Task: estimate the r²SCAN result for CaNiIn4 (Cmcm).
Answer: unit cell volume (24 atoms) 536.9 Å³ and volume per atom 22.37 Å³

Task: estimate the HSE result for TeO (tellurium monoxide) (P4_2/mmc).
Answer: unit cell volume 73.48 Å³, number of atoms in the cell 4 and volume per atom 18.37 Å³